Computed values

1. molybdenum ditelluride (space group P-6m2), Mo-on-Te antisite defect, 2g site at (0, 0, 0.24): r2SCAN+rVV10 with HSE06 band edges (remark: further charges may be stable) transition level ε(2+/0) measured from the VBM 0.38 eV, transition level ε(2+/0) measured down from the CBM 0.90 eV, transition level ε(0/1−) measured from the VBM 0.79 eV, transition level ε(0/1−) measured down from the CBM 0.48 eV